Q: What does r²SCAN give for GaMn<sub>6</sub>Ge (P4/mmm) (-1% biaxial strain in the (100) plane)?
A: The lattice constant c is 7.337 Å, the density is 7.437 g/cm³, the mean distance to the nearest neighbour is 2.622 Å, the shortest distance from Ge to its first shell of neighbours is 2.618 Å, the longest distance from Ge to its first shell of neighbours is 2.680 Å and the strain normal to the (100) plane is 0.886 %.